First-principles data

Formula; Space group; Method; Result
La₂MoO₅; P4/m, no. 83; r2SCAN+U; "volume of the conventional unit cell 982.4 Å³; number of atoms in the cell 64"
ZrCu₂Si₂; I4/mmm, no. 139; DFT (PBEsol); volume of the unit cell (Z = 2) 140.4 Å³
ordered CdS₀.₅Se₀.₅; C2/m, no. 12; DFT (PBE); "cell volume (16 atoms) 356.5 Å³; volume per atom 22.28 Å³"
BaYbCu₂Se₂F₂; P4mm, no. 99; SevenNet-l3i5 (machine-learned potential); unit cell volume (8 atoms) 149.1 Å³
HfNTe; C2/m; DFT (r2SCAN); unit-cell volume (Z = 4) 251.2 Å³
La3Ru2Ag; P4/mmm; DFT (r2SCAN); "conventional cell volume 144.8 Å³; number of atoms in the cell 6; volume per atom 24.14 Å³"
SO₂; Fdd2, no. 43; hybrid DFT (HSE06); "cell volume V 577.6 Å³; number of formula units Z 8"
LiCu; Pm-3m, no. 221; r2SCAN+rVV10; "unit cell volume 24.36 Å³; number of atoms in the cell 2"
MgNiSi; Pnma, no. 62; DFT (r2SCAN); "unit-cell volume (Z = 4) 168.7 Å³; volume per atom 14.06 Å³"
Ta₄N₃; I4/mmm, no. 139; hybrid DFT (HSE06); unit cell volume (14 atoms) 163.2 Å³
PdCrTiO₆; P4₂nm, no. 102; r2SCAN+U; "unit-cell volume 183.2 Å³; number of formula units Z 2"
MgSc₂Ru; P4/mmm, no. 123; DFT (r2SCAN); "volume of the unit cell 80.71 Å³; number of atoms in the cell 4"
C₂Cl₄N₃P; Cmcm, no. 63; DFT (LDA); "volume of the unit cell 665.6 Å³; number of formula units Z 4"
Sr3Al2NpO9; P-3m1; DFT (r2SCAN); "conventional cell volume 182.4 Å³; number of formula units Z 1; volume per atom 12.16 Å³"
Rb₂SrSnS₄; I-42m, no. 121; r2SCAN+D3(BJ); "cell volume 457.6 Å³; number of formula units Z 2"
CaMg2Se3; P-3m1; DFT (PBEsol); cell volume V (Z = 1) 131.2 Å³